{"compound": "LiCa6Ni3O12", "space_group": "R32", "method": "DFT-r2SCAN", "conventional cell volume (hexagonal axes, Z = 3) [Å³]": 733.3}
{"compound": "monoclinic OsSbSe", "space_group": "P2_1/c, no. 14", "method": "r²SCAN+rVV10", "conventional cell volume [Å³]": 240.1, "number of formula units Z": 4}
{"compound": "tetragonal Ti3TaCoAl5", "space_group": "P4mm, no. 99", "method": "DFT-PBEsol", "conventional cell volume [Å³]": 149.7, "number of formula units Z": 1}
{"compound": "rhombohedral Te2Se", "space_group": "R3m, no. 160", "method": "HSE06+D3(BJ)", "conventional cell volume (hexagonal axes, Z = 3) [Å³]": 254.5}
{"compound": "MgCdSeTe", "space_group": "R3m", "method": "DFT-PBEsol", "conventional cell volume (hexagonal axes) [Å³]": 362.6, "number of formula units Z": 3}
{"compound": "hexagonal molybdenum phosphide", "space_group": "P6_3/mmc, no. 194", "method": "DFT (LDA)", "conventional cell volume (Z = 4) [Å³]": 111.8, "volume per atom [Å³]": 13.98}
{"compound": "tetragonal Zr2Pt9Al", "space_group": "P4/mmm, no. 123", "method": "DFT-r2SCAN", "conventional cell volume [Å³]": 189.1, "number of atoms in the cell": 12}
{"compound": "tetragonal WMo2Pt", "space_group": "P4/mmm, no. 123", "method": "EAM (force field)", "conventional cell volume (4 atoms) [Å³]": 67.02}
{"compound": "rhombohedral LuCoScSbI2", "space_group": "R3m, no. 160", "method": "r²SCAN+rVV10", "conventional cell volume (hexagonal axes, Z = 3) [Å³]": 496.3, "volume per atom [Å³]": 27.57}
{"compound": "orthorhombic SnC5Si2", "space_group": "Amm2, no. 38", "method": "MACE-MPA-0 (machine-learned potential)", "conventional cell volume (Z = 2) [Å³]": 215.6, "volume per atom [Å³]": 13.47}
{"compound": "tetragonal CaMn2Sb2", "space_group": "I4_1md, no. 109", "method": "DFT-r2SCAN", "conventional cell volume [Å³]": 1579, "number of formula units Z": 12}
{"compound": "tetragonal Cs4CrTe4", "space_group": "I-42m, no. 121", "method": "DFT (LDA)", "conventional cell volume (18 atoms) [Å³]": 783.4, "volume per atom [Å³]": 43.52}
{"compound": "NiTiSiO5", "space_group": "C2/m", "method": "r²SCAN+U", "conventional cell volume (32 atoms) [Å³]": 380.8, "volume per atom [Å³]": 11.90}
{"compound": "tetragonal Mn2Ni2SnAs", "space_group": "I-42d, no. 122", "method": "DFT-r2SCAN", "conventional cell volume [Å³]": 379.0, "number of formula units Z": 4}
{"compound": "tetragonal GaBN2", "space_group": "P-4m2, no. 115", "method": "DFT-HSE06", "conventional cell volume (Z = 1) [Å³]": 33.33}
{"compound": "Ag6As2O6SeS", "space_group": "R3", "method": "MACE-MPA-0 (machine-learned potential)", "conventional cell volume (hexagonal axes, Z = 3) [Å³]": 890.8, "volume per atom [Å³]": 18.56}